Calculated properties

Calculations on free carriers (electrons) in cubic sodium antimonide [Fm-3m] with HSE06 + spin-orbit coupling yield a highest power factor over relaxation time (300 K) of 6.9 ×10¹⁰ W/(m K² s), a highest power factor over relaxation time (600 K) of 21 ×10¹⁰ W/(m K² s) and a highest power factor over relaxation time (900 K) of 38 ×10¹⁰ W/(m K² s).